{"formula": "wurtzite InAs", "sg": "P63mc", "xc": "r2SCAN+rVV10", "shear modulus [GPa]": 28, "Young's modulus [GPa]": 72, "experimental value": "InAs (F-43m): shear modulus 28 GPa, Young's modulus 74 GPa"}
{"formula": "Sc2AgAu", "sg": "Fm-3m", "xc": "DFT-r2SCAN", "shear modulus [GPa]": 39.1, "Young's modulus [GPa]": 104, "Poisson ratio": 0.33, "density [g/cm³]": 8.38, "hydrostatic bulk modulus [GPa]": 104, "universal anisotropy index": 0.72}
{"formula": "Ba8Sr2Mg2Al2OsTa2W3O30", "sg": "Immm", "xc": "r2SCAN+U", "shear modulus [GPa]": 91, "Young's modulus [GPa]": 229}
{"formula": "SrScHf2N4", "sg": "R-3m", "xc": "DFT-PBEsol", "shear modulus [GPa]": 150, "Young's modulus [GPa]": 360}